Simulation summary

Calculations on the (101) facet of MnNi4 (I4/m) (terminated by a half layer of Mn, with Ni beneath) with DFT-r2SCAN yield an electron work function of 4.06 eV.

With DFT-r2SCAN, we obtain for the (01-15) surface of MgZrO3 (R3c) a γ_surf of 1.78 J m-2.

With evGW@r2SCAN, we obtain for AgBiSnS4 (Imma) a calculated max. energy gap near E_F of 0.792 eV and a calculated energy of the lowest unoccupied state relative to the highest occupied state of 0.792 eV.

With DFT-r2SCAN, we obtain for TiCo2Si6 (P-3m1) (-3% biaxial strain in the (11-20) plane) a lattice strain perpendicular to the (11-20) planes of 2.564 %.

Calculations on Si3Ge(210) [diamond structure (310)] covered by Ti2O(01-11) with r2SCAN+rVV10 (remark: this method failed a lab check: work of separation) yield an ideal work of separation of 2.54 J m-2.

With DFT-r2SCAN, we obtain for ScTa4C4 (P-3m1) a shear modulus of 177 GPa and a tensile modulus of 437 GPa.

Calculations on Mg6GaBi (Amm2) with DFT-r2SCAN yield a DOS(E_F) (with SOC) of 0.35 per eV per atom.

Calculations on PmGdV2O8 (I-4m2) with r2SCAN shifted to the HSE06 gap yield a refractive index in the long-wavelength limit of 2.03, an ε_inf of 4.12, a 589 nm refractive index of 2.08, a long-wavelength birefringence of 0.163, a refractive-index anisotropy at 589 nm of 0.177 and an Abbe no. of 28.

Calculations on the Mn_Co defect in Ca2CoC2N2 (C2/c) (1 in 4) with DFT-r2SCAN yield an energy of substitution of -0.56 eV.

With DFT-r2SCAN, we obtain for Y2Au4Ga3Ge (P-4m2) a real part ε_1 of the complex permittivity for 633 nm light of -7.5 and an imaginary part of the relative permittivity at 633 nm of 16.

With PBEsol+DMFT at 600 K with a fixed double counting, we obtain for LiFe6Ge6 (P6/mmm) (double counting: fixed, bands: pbesol, kelvin: 600) a magnetic-ion contribution to the states at the poorer edge of the DMFT gap (0 if there is no gap or a wide band sets it) of 0.00 % and a DMFT lasting moment m averaged over the Fe sites of 1.24 μ_B.

Calculations on Y4TeSe3At4 (Cm) with SCAN+rVV10 (remark: doubtful) yield a CBM effective mass of 0.95 m₀.

With rVV10, we obtain for Heusler MnPd2In (remark: without LO-TO splitting) a maximum zone-center phonon frequency (no LO-TO splitting) of 175 cm^-1.

Calculations on Zn(HSO4)2 (P21/c) with DFT-r2SCAN (remark: without LO-TO splitting) yield a maximum zone-center phonon frequency (no LO-TO splitting) of 3255 cm^-1.

With HSE03, we obtain for Ni3Cu6Sn2Bi (P3m1) a calculated E_gap of 0.00 eV.

Calculations on KGe3AsP2 (Pmc21) with r2SCAN+rVV10 yield a m*_h,∥c of 0.44 m₀, a hole effective mass along a of 1.0 m₀ and a m_h* (∥ b) of 1.8 m₀.

Calculations on NaH2PO4·H2O (Pna21) with DFT-r2SCAN yield a non-SOC r2SCAN band gap of 5.96 eV.

Calculations on MgNi2Al (P4/mmm) (+2.25% uniaxial strain along [110], other dimensions held) with HSE12s yield a DOS near E_F (about ±0.2 eV) of 0.393 states/eV per atom, a mean magnitude of the group velocity on the Fermi surface of 6.769 10⁵ m/s, an E(ε) − E(0) of 4.198 meV/atom and a uniaxial stress (tension positive) of 4.570 GPa.

With r2SCAN+rVV10 with HSE06 band edges, we obtain for Sb vacancy in AlSb (F-43m) (in the growth that favours it most) (remark: further charges may be stable) a formation energy (charge +1, Fermi level at VBM) of 2.79 eV, a formation energy (charge 0, Fermi level at VBM) of 3.48 eV, a formation energy (charge -1, Fermi level at VBM) of 4.29 eV, a formation energy (charge -2, Fermi level at VBM) of 5.29 eV and a formation energy (charge -3, Fermi level at VBM) of 6.32 eV.

With DFT-PBEsol, we obtain for FeNi2S4 (Fd-3m) (on the lattice of FeCr2S4) (remark: doubtful) a maximum local spin moment of 2.463 μ_B.

Calculations on Ca2Sn3O8 (C2/m) with DFT-r2SCAN yield an atomic volume of 13.9 Å³/atom.

Calculations on interstitial O in BaBi2O4 (C2/m) (in the growth that favours it most) with r2SCAN+rVV10 with HSE06 band edges (remark: further charges may be stable) yield a formation energy (charge 0, Fermi level at VBM) of 1.25 eV, a formation energy (charge -1, Fermi level at VBM) of 3.17 eV and a formation energy (charge -2, Fermi level at VBM) of 5.22 eV.

Calculations on In3GaSe4 (P3m1) with DFT-r2SCAN yield a net spin moment of 0.00 μ_B/atom.

Calculations on 6R-lead(II) iodide with r2SCAN + spin-orbit coupling yield an intrinsic carrier concentration at 900 K of 1.7e+15 cm⁻³.

With r2SCAN with HSE06 band edges, we obtain for the Mg_Ga defect in paracelsian-type SrGa2Si2O8 (site 4e at 0.43 0.07 0.73) a no-phonon line energy for electron trapping by the defect in charge state 0 of 3.81 eV, a lattice reorganization energy λ (e⁻ capture, initial q = 0) of 1.37 eV, an average phonon energy ⟨ħω⟩ for electron trapping at a defect of charge 0 of 74 meV, a lower-bound estimate of the Huang–Rhys parameter S for electron trapping in charge state 0 of 18.4, a classical ΔE_b for nonradiative electron capture at charge 0 of 1.08 eV and a PL peak position for radiative electron capture by the 0 charge state of 2.44 eV.

Calculations on brownmillerite-type Ca2FeGaO5 with r2SCAN+U yield a B/G of 2.16, a longitudinal sound velocity of 7.28 km/s, a shear sound velocity of 3.90 km/s, a mean sound velocity v_m of 4.35 km/s, a Debye temperature θ_D of 561 K and a minimum phonon thermal conductivity of 1.6 W/(m·K).

Calculations on cubic antiperovskite potassium auride oxide with r2SCAN+rVV10 yield an energy above the convex hull of 31 meV/atom, an E_coh per atom of 2.69 eV/atom, a theoretical density of 3.95 g cm⁻³ and a ΔE_f with SOC of -0.779 eV/atom.

Calculations on C6H13InO3 (P1) with r2SCAN+rVV10 shifted to the HSE06 gap yield a refractive index in the long-wavelength limit of 1.59, an ε_inf of 2.54, a 589 nm refractive index of 1.61, a long-wavelength birefringence of 0.046, a refractive-index anisotropy at 589 nm of 0.052 and an Abbe no. of 47.

Calculations on BaAgAuZn2 (Imm2) with DFT-r2SCAN yield an ε″ (interband, 3 eV) of 6.5 and an ε″ (interband, 5 eV) of 4.7.

With MACE-MPA-0 (machine-learned potential), we obtain for AgCuZnSnTe4 (I-4) a minimum optical phonon frequency ω_min at the Γ point (imaginary modes negative) of 39.09 cm^-1.

Calculations on DyFe4Si2 (Pnnm) with DFT-r2SCAN yield a median-to-maximum ratio of the plasma frequencies along the three principal axes of 0.93, a flat-surface solar absorptance of 42 %, a visible light transmission (VLT) at 200 nm film thickness of 0.00 %, a LSPR quality factor −ε′/ε″ (λ = 555 nm) of 0.03, a reflectivity R(λ = 555 nm) of 50 % and a reflectance contrast between polarisations at 555 nm of 1 points.

With DFT-r2SCAN, we obtain for CoSi2 on BeTe(110) an interface energy of 1.68 J m-2.